Task: estimate the r²SCAN result for La3CoWO6S3 [P63/m].
Answer: field gradient Vzz (La) 7.22 ×10²¹ V/m², field gradient's asymmetry (La) 0.85, quadrupole coupling size (La) 36.0 MHz, highest NQR line (La) 7.11 MHz, field gradient Vzz (Co) -2.01 ×10²¹ V/m² and field gradient's asymmetry (Co) 0.00

Task: estimate the r²SCAN result for IrSnAuSe3 [Cmcm, orthorhombic].
Answer: field gradient Vzz (Sn) -14.6 ×10²¹ V/m² and field gradient's asymmetry (Sn) 0.53